D022 MoNi₃ (No. 139) / LDA / near-Fermi-level density of states (DOS, window half-width ≈ 0.2 eV): 0.756 states/eV per atom / avg. Fermi velocity v_F: 3.072 10⁵ m/s
Cd₂Mn₂SeTe₃ (No. 156), at the lattice parameters of Cd₂Zn₂SeTe₃ / r2SCAN / calculated band-gap energy: 0.9 eV
Ca₂Ir₃CuSn₄ (No. 115) / r2SCAN / calculated SOC-corrected band gap: 0.00 eV
BaNi(SeO₃)₂ (No. 62) / r²SCAN+U / Ni NQCC (absolute value): 3.54 MHz / maximum nickel nuclear quadrupole resonance (NQR) frequency: 1.83 MHz